First-principles data

GaBP2 (P-4m2); DFT (PBEsol); shear modulus (Hill average) 83.78 GPa; Young's modulus (Hill average) 203.1 GPa; elastic constant C11 235.2 GPa; elastic constant C12 35.05 GPa; elastic constant C13 72.95 GPa
tetragonal VPd (P4/mmm); PET-OMAD-S (machine-learned potential); shear modulus (Hill average) 117.5 GPa; Young's modulus (Hill average) 296.5 GPa; elastic constant C11 412.4 GPa; elastic constant C12 81.81 GPa; elastic constant C13 128.3 GPa; elastic constant C33 369.8 GPa
TiPtCuAl (F-43m); MACE-MPA-0 (machine-learned potential); shear modulus (Hill average) 36.87 GPa; Young's modulus (Hill average) 102.9 GPa; elastic constant C11 171.7 GPa; elastic constant C12 160.1 GPa; elastic constant C44 96.85 GPa; Poisson's ratio (Hill average) 0.395
Pd5Ni (C2/m); EAM (force field); shear modulus (Hill average) 51.96 GPa; Young's modulus (Hill average) 142.9 GPa; Poisson's ratio (Hill average) 0.375; longitudinal speed of sound in a polycrystal 4.758 km/s; transverse speed of sound in a polycrystal 2.128 km/s; elastic Debye temperature 294.8 K
monoclinic BaMg₂Zn₂ (C2/m); MACE-MPA-0 (machine-learned potential); shear modulus (Hill average) 16.88 GPa; Young's modulus (Hill average) 42.19 GPa; Poisson's ratio (Hill average) 0.250; longitudinal speed of sound in a polycrystal 3.624 km/s; transverse speed of sound in a polycrystal 2.093 km/s; elastic Debye temperature 229.8 K
rhombohedral Co₂Pt₂Cu₃ (R3m); PET-OMat-S (machine-learned potential); shear modulus (Hill average) 74.32 GPa; Young's modulus (Hill average) 196.2 GPa; elastic constant C11 323.4 GPa; elastic constant C12 132.0 GPa; elastic constant C13 110.0 GPa; elastic constant C33 288.6 GPa
orthorhombic K₂CdGe (Cmcm); DFT (PBEsol); shear modulus (Hill average) 9.78 GPa; Young's modulus (Hill average) 24.71 GPa; Poisson's ratio (Hill average) 0.264; longitudinal speed of sound in a polycrystal 3.021 km/s; transverse speed of sound in a polycrystal 1.710 km/s; elastic Debye temperature 177.1 K
monoclinic Sr₂AuN (P2₁/m); DFT (PBEsol); shear modulus (Hill average) 25.59 GPa; Young's modulus (Hill average) 66.09 GPa; Poisson's ratio (Hill average) 0.292; longitudinal speed of sound in a polycrystal 3.510 km/s; transverse speed of sound in a polycrystal 1.903 km/s; elastic Debye temperature 223.3 K
hexagonal CaCdOS (P6₃mc); MACE-MPA-0+D3(BJ) (machine-learned potential); shear modulus (Hill average) 29.54 GPa; Young's modulus (Hill average) 77.97 GPa; elastic constant C11 113.6 GPa; elastic constant C12 52.65 GPa; elastic constant C13 48.49 GPa; elastic constant C33 122.1 GPa
monoclinic Ba₄GeTeBr₂ (P2/m); SevenNet-l3i5 (machine-learned potential); shear modulus (Hill average) 10.50 GPa; Young's modulus (Hill average) 27.34 GPa; highest zone-centre vibration of the computed cell 117.3 cm⁻¹; Poisson's ratio (Hill average) 0.302; longitudinal speed of sound in a polycrystal 2.848 km/s; transverse speed of sound in a polycrystal 1.516 km/s
tetragonal TiNi₂SiGe (I4mm), 1/1 SL; MACE-MPA-0 (machine-learned potential); shear modulus (Hill average) 73.78 GPa; Young's modulus (Hill average) 193.5 GPa; highest zone-centre vibration of the computed cell 425.1 cm⁻¹; Poisson's ratio (Hill average) 0.311; longitudinal speed of sound in a polycrystal 6.439 km/s; transverse speed of sound in a polycrystal 3.370 km/s
tetragonal ScAuIn₅ (P4/mmm); PET-OMAD-S (machine-learned potential); shear modulus (Hill average) 12.30 GPa; Young's modulus (Hill average) 34.72 GPa; elastic constant C11 84.27 GPa; elastic constant C12 48.91 GPa; elastic constant C13 60.10 GPa; elastic constant C33 83.20 GPa
orthorhombic NOBr (Pnma); rVV10; shear modulus (Hill average) 5.18 GPa; Young's modulus (Hill average) 13.81 GPa; Poisson's ratio (Hill average) 0.334
monoclinic Sr₂InBiO₂Te₃ (Cm); SevenNet-l3i5 (machine-learned potential); shear modulus (Hill average) 13.50 GPa; Young's modulus (Hill average) 35.72 GPa; Poisson's ratio (Hill average) 0.323; longitudinal speed of sound in a polycrystal 2.972 km/s; transverse speed of sound in a polycrystal 1.520 km/s; elastic Debye temperature 165.3 K
tetragonal FeCo₅Al₄ (P4/mmm); PET-OMat-S (machine-learned potential); shear modulus (Hill average) 99.34 GPa; Young's modulus (Hill average) 250.0 GPa; elastic constant C11 256.4 GPa; elastic constant C12 129.8 GPa; elastic constant C13 132.2 GPa; elastic constant C33 251.5 GPa
tetragonal MgZr₆Al (P4/mmm); EAM (force field); shear modulus (Hill average) 26.95 GPa; Young's modulus (Hill average) 73.87 GPa; elastic constant C11 111.2 GPa; elastic constant C12 86.62 GPa; elastic constant C13 86.88 GPa; elastic constant C33 110.6 GPa
tetragonal ScTiPd₆ (P4/mmm); PET-OMat-S (machine-learned potential); shear modulus (Hill average) 72.21 GPa; Young's modulus (Hill average) 187.8 GPa; elastic constant C11 218.3 GPa; elastic constant C12 128.2 GPa; elastic constant C13 124.6 GPa; elastic constant C33 221.1 GPa
tetragonal Hf₂Nb₂In (I4/mmm); PET-OMat-S (machine-learned potential); shear modulus (Hill average) 47.72 GPa; Young's modulus (Hill average) 126.3 GPa; elastic constant C11 170.7 GPa; elastic constant C12 96.20 GPa; elastic constant C13 98.72 GPa; elastic constant C33 148.8 GPa
Au2InSn4 (R-3m); DFT (PBEsol); shear modulus (Hill average) 13.41 GPa; Young's modulus (Hill average) 37.71 GPa; elastic constant C11 83.62 GPa; elastic constant C12 58.83 GPa; elastic constant C13 59.07 GPa; elastic constant C33 80.72 GPa
rhombohedral FrYS₂ (R3̄m); HISS; shear modulus (Hill average) 28.10 GPa; Young's modulus (Hill average) 70.19 GPa; elastic constant C11 87.15 GPa; elastic constant C12 24.67 GPa; elastic constant C13 25.36 GPa; elastic constant C33 94.53 GPa
SrGeF (R-3m); PET-MAD-S 1.6 (machine-learned potential); shear modulus (Hill average) 36.53 GPa; Young's modulus (Hill average) 91.15 GPa; elastic constant C11 110.1 GPa; elastic constant C12 37.27 GPa; elastic constant C13 35.60 GPa; elastic constant C33 104.4 GPa
cubic TiAuGa (F4̄3m); DFT (PBEsol); shear modulus (Hill average) 49.58 GPa; Young's modulus (Hill average) 132.4 GPa; elastic constant C11 173.9 GPa; elastic constant C12 113.8 GPa; elastic constant C44 69.35 GPa
rhombohedral CdZn₃O₄ (R3m); DFT (PBEsol); shear modulus (Hill average) 30.23 GPa; Young's modulus (Hill average) 84.17 GPa; elastic constant C11 178.3 GPa; elastic constant C12 101.7 GPa; elastic constant C13 97.33 GPa; elastic constant C33 228.2 GPa
GdIr2Ga2 (I4/mmm); MACE-MPA-0 (machine-learned potential); shear modulus (Hill average) 50.25 GPa; Young's modulus (Hill average) 133.4 GPa; elastic constant C11 187.4 GPa; elastic constant C12 92.68 GPa; elastic constant C13 101.6 GPa; elastic constant C33 191.8 GPa
tetragonal CaZn₂AlSi (I4̄m2); PET-OMAD-S (machine-learned potential); shear modulus (Hill average) 37.45 GPa; Young's modulus (Hill average) 94.95 GPa; elastic constant C11 101.0 GPa; elastic constant C12 50.54 GPa; elastic constant C13 44.62 GPa; elastic constant C33 134.1 GPa
hexagonal YIn₂GaO₆ (P6̄m2); DFT (PBEsol); shear modulus (Hill average) 47.55 GPa; Young's modulus (Hill average) 129.5 GPa; elastic constant C11 228.0 GPa; elastic constant C12 162.8 GPa; elastic constant C13 101.8 GPa
monoclinic LaY₃TeSe₃At₄ (Cm); PET-MAD-S 1.6+D3(BJ) (machine-learned potential); shear modulus (Hill average) 7.18 GPa; Young's modulus (Hill average) 19.44 GPa; Poisson's ratio (Hill average) 0.354
tetragonal LaScOTe₂ (P4/nmm); r2SCAN meta-GGA; shear modulus (Hill average) 27.55 GPa; Young's modulus (Hill average) 71.54 GPa; highest zone-centre vibration of the computed cell 498.0 cm⁻¹; Poisson's ratio (Hill average) 0.298; longitudinal speed of sound in a polycrystal 4.085 km/s; transverse speed of sound in a polycrystal 2.191 km/s
tetragonal Li₂ZnGeO₄ (I4̄2m); SevenNet-l3i5 (machine-learned potential); shear modulus (Hill average) 42.74 GPa; Young's modulus (Hill average) 110.7 GPa; elastic constant C11 135.6 GPa; elastic constant C12 91.99 GPa; elastic constant C13 68.01 GPa; elastic constant C33 104.1 GPa
monoclinic SrAuSbTe₃ (P2₁/m); DFT (PBEsol); shear modulus (Hill average) 17.23 GPa; Young's modulus (Hill average) 44.53 GPa; Poisson's ratio (Hill average) 0.292; longitudinal speed of sound in a polycrystal 2.854 km/s; transverse speed of sound in a polycrystal 1.547 km/s
hexagonal TaWIr₆ (P6̄m2); SevenNet-0 (machine-learned potential); shear modulus (Hill average) 80.33 GPa; Young's modulus (Hill average) 223.0 GPa; elastic constant C11 440.3 GPa; elastic constant C12 283.1 GPa; elastic constant C13 269.8 GPa; elastic constant C33 461.4 GPa
orthorhombic Ga₆AsSb₅ (Pmm2); PET-MAD-S 1.6 (machine-learned potential); shear modulus (Hill average) 31.38 GPa; Young's modulus (Hill average) 78.11 GPa; Poisson's ratio (Hill average) 0.244; Vickers hardness (empirical estimate) 4.739 GPa; longitudinal speed of sound in a polycrystal 4.115 km/s; transverse speed of sound in a polycrystal 2.393 km/s